DFT results

Crystal & Symmetry & Case & Method & Remark & Result \\
\hline
HfZrCo2Zn & Imm2 & - & MACE-MPA-0 (machine-learned potential) & - & lowest optical phonon at the zone centre (negative if imaginary) 109.4 cm⁻¹ \\
orthorhombic Mg₃Al₁₁ & Immm, #71 & - & r2SCAN & - & mean Bader charge (Mg) 1.53 e; mean Bader charge (Al) -0.42 e \\
hexagonal PtNi₃SiGe & P6̄m2, #187 & - & rSCAN & - & density of states within about 0.2 eV of the Fermi level 0.572 states/eV per atom \\
Ti2Ni2In & P4/mbm & - & r2SCAN & - & unscreened plasma energy of free electrons 3.54 eV; least unscreened plasma energy over polarisations 2.10 eV; lowest plasmon 14.40 eV; plasmonic quality −ε1/ε2 at 633 nm 0.09; sunlight absorbed by an opaque piece 41 %; daylight through a 10 nm film 18 % \\
orthorhombic Bi₂ReO₆ & Aea2, #41 & - & r2SCAN & - & resistivity times mean free path along worst axis 413 ×10⁻¹⁶ Ω m²; spin polarisation of current -5 % \\
orthorhombic BaIn₂Se₂S₂ & Cccm, #66 & holes & r²SCAN+SOC & - & Seebeck coefficient at 300 K (doping 1e+18 per cm³) 509 μV/K; Seebeck coefficient at 300 K (doping 1e+19 per cm³) 315 μV/K; Seebeck coefficient at 300 K (doping 1e+20 per cm³) 147 μV/K; Seebeck coefficient at 300 K (doping 1e+21 per cm³) 60 μV/K \\
monoclinic EuNpO₄ & C2/c, #15 & - & r2SCAN & - & magnetic moment 1.3 μB/atom \\
rhombohedral Lu₂(CN₂)₃ (lutetium carbodiimide) & R3̄c, #167 & - & r2SCAN & - & highest polar longitudinal frequency 2268 cm-1 \\
orthorhombic Ba₄PtTi₂O₁₀ & Cmce, #64 & v_{Pt} defect & r²SCAN with HSE06 band edges & further charges may be stable & unpaired electrons (charge +2) 0.00; unpaired electrons (charge 0) 0.00; unpaired electrons (charge -3) 1; unpaired electrons (charge -4) 0.00 \\
tetragonal Li₂PdH₄ & I4/mmm, #139 & - & HSE06 & - & calculated least direct gap 3.35 eV; calculated band gap with spin-orbit coupling 2.35 eV \\
In₀.₄₃₇₅Ga₀.₅₆₂₅As/In₀.₃₇₅Al₀.₂₅Ga₀.₃₇₅As heterojunction, pseudomorphic on In₀.₅Al₀.₅As(001) & - & - & HSE06+SOC & - & electron barrier from the first layer into the second 0.263 eV; hole barrier from the first layer into the second 0.107 eV; calculated first layer's gap 0.645 eV; calculated second layer's gap 1.02 eV \\
monoclinic Ba₃Er₂Cu₂PtO₁₀ & C2/m, #12 & - & r2SCAN & without LO-TO splitting & highest zone-center phonon 638 cm-1 \\